Simulation summary

Pt₂Rh₇ in P3̄1m, #162 by r2SCAN → shear modulus 146 GPa, Young's modulus 372 GPa, Poisson ratio 0.28, density 14.6 g/cm³, hydrostatic bulk modulus 281 GPa, universal anisotropy index 0.26
MgF2 in I41/amd by r2SCAN → shear modulus 34.2 GPa, Young's modulus 89.7 GPa, Poisson ratio 0.31, density 2.88 g/cm³, hydrostatic bulk modulus 75.8 GPa, universal anisotropy index 1.6 [expt.: MgF2 (P42/mnm): shear modulus = 54.7 GPa, Young's modulus = 114 GPa (298 K, Irtran 1), Poisson's ratio = 0.28 (298 K); MgF2 (rutile, P42/mnm): bulk modulus = 99.57 GPa (polycrystal, 298 K, isothermal, ultrasonic pulse); MgF2 (tetragonal, P42/mnm): density = 3.177 g/cm³ (single crystal, 298 K)]
AlIn₇Li₄Ge₄Sb₄ in P3m1, #156 by r²SCAN+rVV10 → shear modulus 28 GPa, Young's modulus 70 GPa
Mn3Fe2Si3 in P63/mcm by r2SCAN → shear modulus 90 GPa, Young's modulus 228 GPa
Sr3La3YTe8 in R-3m by r²SCAN+rVV10 → shear modulus 22.9 GPa, Young's modulus 57.9 GPa, Poisson ratio 0.26, density 5.39 g/cm³, hydrostatic bulk modulus 40.6 GPa, universal anisotropy index 1.8
VRu5Ir2 in Amm2 by r2SCAN → shear modulus 205 GPa, Young's modulus 510 GPa
FeTb₂C₄ in Ibam, #72 by r2SCAN → shear modulus 68.8 GPa, Young's modulus 179 GPa, Poisson ratio 0.30, density 7.70 g/cm³, hydrostatic bulk modulus 150 GPa, universal anisotropy index 1.1
Sb₄Se₃ in R3̄m, #166 by r²SCAN+rVV10 → shear modulus 21 GPa, Young's modulus 52 GPa
Ho₆CaSe₈ in Fm3̄m, #225 by r2SCAN → shear modulus 46 GPa, Young's modulus 115 GPa
Ag2HgSiSe3S in Pmn21 by r²SCAN+rVV10 → shear modulus 13 GPa, Young's modulus 36 GPa
Li₄TeO₅ in P1̄, #2 by r2SCAN → shear modulus 59.5 GPa, Young's modulus 144 GPa, Poisson ratio 0.21, density 4.29 g/cm³, hydrostatic bulk modulus 81.0 GPa, universal anisotropy index 1.7
YLa₃O₆ in R3̄, #148 by r2SCAN → shear modulus 46 GPa, Young's modulus 122 GPa
LiB₂₂N₂₂ in C2/m, #12 by r²SCAN+D4 → shear modulus 99 GPa, Young's modulus 242 GPa
ZrHg₃S₂Cl₆ in P2₁/c, #14 by r²SCAN+rVV10 → shear modulus 11.7 GPa, Young's modulus 30.5 GPa, Poisson ratio 0.30, density 5.18 g/cm³, hydrostatic bulk modulus 25.0 GPa, universal anisotropy index 1.0 [expt.: ZrHg3S2Cl6 (monoclinic): density = 5.13 g/cm³ (X-ray density)]
V2FeNiIr2Al2 in P-4m2 by r2SCAN → shear modulus 65.7 GPa, Young's modulus 179 GPa, Poisson ratio 0.36, density 10.4 g/cm³, hydrostatic bulk modulus 216 GPa, universal anisotropy index 5.8
Zn₂₃Zr₆B in Fm3̄m, #225 by r2SCAN → shear modulus 64.1 GPa, Young's modulus 162 GPa, Poisson ratio 0.27, density 7.57 g/cm³, hydrostatic bulk modulus 116 GPa, universal anisotropy index 0.54
MoMg₃N₄ in P6̄m2, #187 by r2SCAN → shear modulus 142 GPa, Young's modulus 344 GPa
D0a Ni₃Nb by r2SCAN → shear modulus 84.0 GPa, Young's modulus 225 GPa, Poisson ratio 0.34, density 9.28 g/cm³, hydrostatic bulk modulus 231 GPa, universal anisotropy index 0.41
NiY₂Si₃ in Fddd, #70 by r2SCAN → shear modulus 80 GPa, Young's modulus 194 GPa
Sn₂Ni₉Ge in P4/mmm, #123 by r2SCAN → shear modulus 88.6 GPa, Young's modulus 231 GPa, Poisson ratio 0.30, density 9.63 g/cm³, hydrostatic bulk modulus 195 GPa, universal anisotropy index 0.38
NiVO4 in Imma by r²SCAN+U → shear modulus 83.5 GPa, Young's modulus 211 GPa, Poisson ratio 0.27, density 4.86 g/cm³, hydrostatic bulk modulus 133 GPa, universal anisotropy index 1.7
BaOs2O6 in P-31m by r2SCAN → shear modulus 36 GPa, Young's modulus 96 GPa
Pt7CrN16 in R-3 by r2SCAN → shear modulus 181 GPa, Young's modulus 451 GPa
ZnBe3Se4 in P-43m by r2SCAN → shear modulus 47 GPa, Young's modulus 117 GPa
Ta2CrRu in P4/mmm by r2SCAN → shear modulus 112 GPa, Young's modulus 293 GPa, Poisson ratio 0.31, density 14.1 g/cm³, hydrostatic bulk modulus 258 GPa, universal anisotropy index 0.49
La4FeGa3O12 in P-1 by r²SCAN+U → shear modulus 72.3 GPa, Young's modulus 192 GPa, Poisson ratio 0.33, density 7.06 g/cm³, hydrostatic bulk modulus 184 GPa, universal anisotropy index 1.1
AlPt₂LaSi in P4/nmm, #129 by r2SCAN → shear modulus 38.8 GPa, Young's modulus 107 GPa, Poisson ratio 0.37, density 10.3 g/cm³, hydrostatic bulk modulus 140 GPa, universal anisotropy index 2.2
Al₃GaAg₄La₂ in P4̄m2, #115 by r2SCAN → shear modulus 31.4 GPa, Young's modulus 83.6 GPa, Poisson ratio 0.33, density 6.70 g/cm³, hydrostatic bulk modulus 81.8 GPa, universal anisotropy index 0.67
beta-ThSi₂ by r2SCAN → shear modulus 50.8 GPa, Young's modulus 133 GPa, Poisson ratio 0.31, density 7.81 g/cm³, hydrostatic bulk modulus 114 GPa, universal anisotropy index 1.4 [expt.: density = 7.78 g/cm³ (β, hexagonal, theoretical (X-ray) density)]
C₈H₁₀BrN₃O₂ in Cc, #9 by r²SCAN+rVV10 → shear modulus 7.4 GPa, Young's modulus 19.9 GPa, Poisson ratio 0.33, density 1.88 g/cm³, hydrostatic bulk modulus 17.1 GPa, universal anisotropy index 3.2
MnGeSbO₆ in Pmn2₁, #31 by r²SCAN+U → shear modulus 86 GPa, Young's modulus 220 GPa
(H₃O)Al(H₅O₂)F₅·2H₂O in Pc, #7 by r²SCAN+rVV10 → shear modulus 14.7 GPa, Young's modulus 38.8 GPa, Poisson ratio 0.32, density 1.96 g/cm³, hydrostatic bulk modulus 35.1 GPa, universal anisotropy index 3.7